Calculated properties

r²SCAN with HSE06 band edges gives the Rh_Zn defect in cubic ZnRh2Se4 in Fd-3m (growth conditions giving the lowest defect formation energy) a formation energy at the VBM for charge state 0 of 0.63 eV, a formation energy at the VBM for charge state -1 of 1.53 eV and a formation energy at the VBM for charge state -2 of 2.95 eV. r²SCAN+rVV10 predicts that DyUSe4 in C2/m has a net magnetic moment excluding 4f moments of 0.00 μB per formula unit. HSE06 predicts that monoclinic In6As2Se5S in Cm has a theoretical band gap E_g of 1.39 eV. PET-OMAD-S (machine-learned potential) gives rhombohedral Al6Si5 in R-3c an average volume per atom of 19.0 Å^3/atom.